{"compound": "YSc2S3", "space_group": "P-3m1", "method": "MACE-MPA-0 (machine-learned potential)", "unit cell volume [Å³]": 113.0, "number of formula units Z": 1, "volume per atom [Å³]": 18.84}
{"compound": "tellurium", "space_group": "Pm-3m", "method": "r²SCAN+rVV10", "cell volume V (1 atom) [Å³]": 31.89}
{"compound": "NbMnNiAl", "space_group": "F-43m", "method": "HSE06", "remark": "doubtful: a missing or small moment may come from starting with too little spin, or none", "conventional cell volume (16 atoms) [Å³]": 210.0}
{"compound": "NbV7B8", "space_group": "C2", "method": "r²SCAN", "volume of the unit cell [Å³]": 297.7, "number of atoms in the cell": 32}
{"compound": "ScInTe2", "space_group": "R-3m", "method": "r²SCAN+rVV10", "unit cell volume (hexagonal axes) [Å³]": 361.3, "number of atoms in the cell": 12, "volume per atom [Å³]": 30.11}
{"compound": "GeRhF6", "space_group": "R-3", "method": "PBEsol", "unit-cell volume (hexagonal axes) [Å³]": 300.4, "number of atoms in the cell": 24}
{"compound": "PtIn32As7P24", "space_group": "Cmm2", "method": "r²SCAN+rVV10", "volume of the conventional unit cell (128 atoms) [Å³]": 3342, "volume per atom [Å³]": 26.11}
{"compound": "Sc4MgCu5", "space_group": "P4/mmm", "method": "r²SCAN", "volume of the conventional unit cell (10 atoms) [Å³]": 166.7, "volume per atom [Å³]": 16.67}